{"compound": "wurtz-kesterite Ag2FeSiS4", "system": "300 K", "method": "r2SCAN", "lattice thermal conductivity along the a axis [W/(m K)]": 0.69, "lattice thermal conductivity along the b axis [W/(m K)]": 0.55, "κL along c [W/(m K)]": 0.66}